Q: What does MACE-MPA-0 (machine-learned potential) give for CdRb<sub>2</sub>Br<sub>4</sub> (I4/mmm)?
A: The unit-cell volume is 549.8 Å³, the number of atoms in the cell is 14 and the volume per atom is 39.27 Å³.

Q: What does DFT (PBEsol) give for Mo<sub>2</sub>V<sub>5</sub> (R-3m)?
A: The volume of the unit cell (hexagonal axes) is 284.8 Å³ and the number of atoms in the cell is 21.

Task: estimate the DFT (PBE) result for WVB<sub>4</sub> (P-6m2).
Answer: unit-cell volume (Z = 2) 105.8 Å³

Task: estimate the r²SCAN+rVV10 result for KCs<sub>2</sub>SbCl<sub>6</sub> (Fm-3m).
Answer: conventional cell volume (Z = 4) 1368 Å³

Q: What does r²SCAN+rVV10 give for IrRhBa<sub>2</sub>Si<sub>2</sub> (P-4m2)?
A: The unit cell volume (Z = 1) is 165.4 Å³.

Q: What does r²SCAN+rVV10 give for ordered MgTe<sub>0.5</sub>Se<sub>0.5</sub> (I-42d)?
A: The conventional cell volume (16 atoms) is 471.7 Å³.

Q: What does PBE+D3(BJ) give for indium(III) nitride (P-6m2)?
A: The unit cell volume is 63.33 Å³, the number of formula units Z is 2 and the volume per atom is 15.83 Å³.

Task: estimate the DFT (PBEsol) result for Mn<sub>2</sub>Rb<sub>3</sub>Br<sub>7</sub> (I4/mmm) (remark: not the ground state).
Answer: cell volume 757.7 Å³, number of atoms in the cell 24 and volume per atom 31.57 Å³

Q: What does BEEF-vdW give for ZnGa<sub>6</sub>La (P4/mmm)?
A: The cell volume V is 163.5 Å³ and the number of formula units Z is 1.

Q: What does DFT (r2SCAN) give for dihafnium sulfide (P6<sub>3</sub>/mmc)?
A: The unit cell volume (6 atoms) is 116.3 Å³ and the volume per atom is 19.38 Å³.

Q: What does hybrid DFT (HSE06) give for CsCaCO3F (P-6m2)?
A: The unit cell volume (7 atoms) is 114.8 Å³.

Task: estimate the r²SCAN+rVV10 result for InMg<sub>4</sub>PSe<sub>4</sub> (P6<sub>3</sub>mc).
Answer: unit cell volume (Z = 2) 520.4 Å³

Q: What does HSE12s give for ZnMgAg<sub>2</sub>As<sub>2</sub> (P-4m2)?
A: The volume of the conventional unit cell is 122.4 Å³ and the number of formula units Z is 1.

Task: estimate the PET-OMAD-S (machine-learned potential) result for In6N3PAs2 (P31m).
Answer: unit cell volume 251.5 Å³ and number of formula units Z 1

Q: What does DFT (PBEsol) give for HgZn<sub>3</sub>Cd<sub>6</sub>Se<sub>2</sub>Te<sub>8</sub> (Pm)?
A: The volume of the unit cell is 620.2 Å³ and the number of formula units Z is 1.

Q: What does DFT (PBE) give for FeMnF<sub>6</sub> (P2<sub>1</sub>/c)?
A: The unit cell volume (16 atoms) is 215.4 Å³ and the volume per atom is 13.46 Å³.

Q: What does PET-OMat-S (machine-learned potential) give for Ga<sub>4</sub>RhLaGe<sub>2</sub> (P4/mmm)?
A: The volume of the conventional unit cell is 156.8 Å³, the number of formula units Z is 1 and the volume per atom is 19.59 Å³.

Task: estimate the rVV10 result for cooperite (platinum monosulfide).
Answer: cell volume (Z = 2) 77.96 Å³

Task: estimate the r²SCAN+D4 result for PBr<sub>2</sub>Cl (Pnma).
Answer: cell volume V 504.8 Å³ and number of atoms in the cell 16

Q: What does DFT (r2SCAN) give for Rh<sub>2</sub>Ni<sub>5</sub>Mn (Pbam)?
A: The unit cell volume (16 atoms) is 189.8 Å³.

Q: What does DFT (PBE) give for Pb2SnTiO6 (P4/mmm)?
A: The cell volume V (10 atoms) is 134.4 Å³.

Task: estimate the rigid-ion Morse (force field) result for Zr<sub>2</sub>SrBaO<sub>6</sub> (Amm2) (remark: doubtful).
Answer: unit cell volume 291.4 Å³ and number of formula units Z 2

Q: What does DFT (PBEsol) give for Hf<sub>3</sub>CN<sub>2</sub> (Immm)?
A: The unit cell volume (Z = 2) is 140.3 Å³.

Task: estimate the rVV10 result for Ga<sub>2</sub>Ag<sub>2</sub>STe<sub>3</sub> (P3m1).
Answer: unit-cell volume 228.0 Å³ and number of formula units Z 1